Crystal & Space group & Case & Functional & Remark & Result \\
\hline
CH3F2NOS & P-1 & pressurized to 1 GPa & r2SCAN+D3(BJ) & doubtful: two programs disagree under rVV10 & harmonic mean of the directional hole effective masses 5.596 m₀ \\
Ca3PbSe4 & P4/mmm & - & vdW-DF-cx & - & harmonic mean of the directional hole effective masses 0.174 m₀; isotropic shear modulus μ (Hill approximation) 32.55 GPa; E_VRH 80.84 GPa; elastic stiffness coefficient c11 94.89 GPa; elastic stiffness coefficient c12 45.73 GPa \\